DFT results

- CsCl-type PdIn: PET-MAD-S 1.6 (machine-learned potential) unit-cell volume 35.11 Å³, number of atoms in the cell 2
- Y₃IrCuNiAl₃ [P6̄2m]: PET-OMat-S (machine-learned potential) volume of the conventional unit cell (18 atoms) 343.6 Å³
- Bi4Si3O12 [I-43d]: GGA-PBEsol unit cell volume (76 atoms) 1087 Å³
- In4Sb3As [P-43m]: r2SCAN+rVV10 cell volume V 263.8 Å³, number of formula units Z 1
- In₅AlN₆ [R3]: TPSS cell volume V (hexagonal axes) 536.6 Å³, number of atoms in the cell 36
- AgGaTe₂ [I4̄2d]: r2SCAN+rVV10 conventional cell volume 482.2 Å³, number of atoms in the cell 16
- Y₃Zn₇Ga₄ [C2/m]: MS2 volume of the conventional unit cell (28 atoms) 486.9 Å³
- Ba₃AlO₃NHF [Cmce]: r2SCAN+rVV10 volume of the unit cell (Z = 8) 1235 Å³, volume per atom 15.44 Å³
- NbIrSi [F4̄3m]: HSE volume of the unit cell (12 atoms) 204.9 Å³, volume per atom 17.07 Å³
- pyrite-type CoTe₂: r²SCAN conventional cell volume (Z = 4) 247.5 Å³, volume per atom 20.63 Å³
- Ti₃Ta₁₈Nb₃Hg₅Cd [Cmm2]: r²SCAN volume of the conventional unit cell (Z = 2) 1110 Å³, volume per atom 18.50 Å³
- RbTaI₆ [F4̄3m]: r2SCAN+rVV10 unit cell volume 1444 Å³, number of atoms in the cell 32, volume per atom 45.14 Å³
- ScLu₂AlO₆ [P6̄m2]: MACE-MPA-0+D3(BJ) (machine-learned potential) conventional cell volume (10 atoms) 120.8 Å³
- Ta₂PtAg₃ [R3̄m]: HSEsol volume of the unit cell (hexagonal axes, Z = 3) 301.2 Å³, volume per atom 16.73 Å³
- Si₂GeC [Cm]: HSE unit cell volume (8 atoms) 106.8 Å³
- LaIBr₂ [Cmcm]: r2SCAN+rVV10 conventional cell volume 518.7 Å³, number of atoms in the cell 16